Computed values

crystal  space group  case  functional  magnetic-ion contribution to the states at the poorer edge of the DMFT gap (0 if there is no gap or a wide band sets it) [%]
PdFe₂Y₂  I4/mmm  double counting: fixed, bands: r2scan, kelvin: 600  r²SCAN+DMFT at 600 K with a fixed double counting  0.00
Nb₈CoN₉  P6̄m2  double counting: following, bands: pbesol, kelvin: 600  PBEsol+DMFT at 600 K  0.00
Co₂YLaC₂  P4̄m2  double counting: fixed, bands: pbesol, kelvin: 600  PBEsol+DMFT at 600 K with a fixed double counting  0.00
Ba3Fe2Sc2As2O5  I4/mmm  double counting: fixed, bands: pbesol, kelvin: 600  PBEsol+DMFT at 600 K with a fixed double counting  0.00
Sn₄Mn₄La₃  Immm  u: 5.0, double counting: fixed, bands: r2scan, kelvin: 600  r²SCAN+DMFT at 600 K with U = 5 eV and a fixed double counting  0.00
CrMgN₂  R3̄m  j: 0.64, double counting: following, bands: pbesol, kelvin: 600  PBEsol+DMFT at 600 K with J = 0.64 eV  0.00
NiTaCu₂S₄  P4̄2m  double counting: fixed, bands: pbesol, kelvin: 600  PBEsol+DMFT at 600 K with a fixed double counting  32
nickeline (nickel arsenide)  -  -  PBEsol+DMFT at 600 K with a fixed double counting  0.00